DFT results

- NdHo3S6 in P21/m: r²SCAN frequency of the highest polar LO mode 353 1/cm
- half-Heusler NbRhSn: r²SCAN frequency of the highest polar LO mode 263 1/cm
- Zn2Sn2AsP3 in C2: r²SCAN frequency of the highest polar LO mode 352 1/cm
- AgCoS₂ in R3̄m: r²SCAN frequency of the highest polar LO mode 408 1/cm
- YOF in P21/c: r²SCAN frequency of the highest polar LO mode 636 1/cm
- SrZn(OH)₄·H₂O in P1̄: r²SCAN frequency of the highest polar LO mode 3800 1/cm
- Ti₂FePtSb₂ in I4̄2d: r²SCAN frequency of the highest polar LO mode 326 1/cm
- Ge₂TeS₂ in Cc: r2SCAN and r2SCAN+rVV10 frequency of the highest polar LO mode 417 1/cm
- β-NaFeO2-type CdGeN₂: r²SCAN frequency of the highest polar LO mode 827 1/cm
- ziesite (Cu₂V₂O₇): PBEsol+U frequency of the highest polar LO mode 1005 1/cm
- Zn₅Te₄Se in P3m1: r2SCAN and r2SCAN+rVV10 frequency of the highest polar LO mode 232 1/cm
- Ca₂Te₂O₇ in Cm: r²SCAN frequency of the highest polar LO mode 823 1/cm